Crystal, Symmetry, Theory, Result
triclinic C7H5KO5S, "P-1, #2", r²SCAN+rVV10, main component Vzz of the EFG tensor at K 2.04 ×10²¹ V/m²; ηQ(K) 0.04; magnitude of the K quadrupole coupling constant 2.97 MHz; frequency of the uppermost K NQR line 1.48 MHz; main component Vzz of the EFG tensor at S 1.79 ×10²¹ V/m²; ηQ(S) 0.15
orthorhombic MgHf5Ru6, "Immm, #71", r2SCAN meta-GGA, main component Vzz of the EFG tensor at Mg -0.05 ×10²¹ V/m²; ηQ(Mg) 0.71; magnitude of the Mg quadrupole coupling constant 0.222 MHz; frequency of the uppermost Mg NQR line 0.062 MHz
monoclinic C12H22Au2Cl6F4P2, "C2/m, #12", r²SCAN+rVV10, main component Vzz of the EFG tensor at P -7.77 ×10²¹ V/m²; ηQ(P) 0.63; main component Vzz of the EFG tensor at F 27.8 ×10²¹ V/m²; ηQ(F) 0.05
monoclinic InGaHfF6, "C2, #5", r2SCAN meta-GGA, main component Vzz of the EFG tensor at In 2.40 ×10²¹ V/m²; ηQ(In) 0.69; magnitude of the In quadrupole coupling constant 44.8 MHz; frequency of the uppermost In NQR line 7.16 MHz; main component Vzz of the EFG tensor at Ga -4.33 ×10²¹ V/m²; ηQ(Ga) 0.91